r2SCAN+rVV10 shifted to the HSE06 gap run on triclinic C14H12ClNO2S (P-1) finished: E_onset (direct absorption, α = 1/μm) = 4.09 eV, calculated absorption onset relative to the band gap = 0.11 eV, E_onset (direct absorption, α = 10/μm) = 4.21 eV, linear absorption coefficient (direct transitions, 589 nm) = 0.00 per μm, ideal solar cell efficiency for a 0.5 μm thick absorber with direct absorption only = 0.0 %
r2SCAN shifted to the HSE06 gap run on orthorhombic Ag2MgF4 (Cmmm) finished: E_onset (direct absorption, α = 1/μm) = 3.86 eV, calculated absorption onset relative to the band gap = 0.62 eV, E_onset (direct absorption, α = 10/μm) = 6.07 eV, linear absorption coefficient (direct transitions, 589 nm) = 0.00 per μm, ideal solar cell efficiency for a 0.5 μm thick absorber with direct absorption only = 0.6 %
r2SCAN+rVV10 shifted to the HSE06 gap run on triclinic C11H20N2O4 (P-1) finished: E_onset (direct absorption, α = 1/μm) = 6.10 eV, calculated absorption onset relative to the band gap = 0.15 eV, E_onset (direct absorption, α = 10/μm) = 7.06 eV, linear absorption coefficient (direct transitions, 589 nm) = 0.00 per μm, ideal solar cell efficiency for a 0.5 μm thick absorber with direct absorption only = 0.0 %
r2SCAN shifted to the HSE06 gap run on rhombohedral Ba6Lu2Mo3O18 (R-3m) finished: E_onset (direct absorption, α = 1/μm) = 3.39 eV, calculated absorption onset relative to the band gap = 0.10 eV, E_onset (direct absorption, α = 10/μm) = 3.92 eV, linear absorption coefficient (direct transitions, 589 nm) = 0.00 per μm, ideal solar cell efficiency for a 0.5 μm thick absorber with direct absorption only = 1.6 %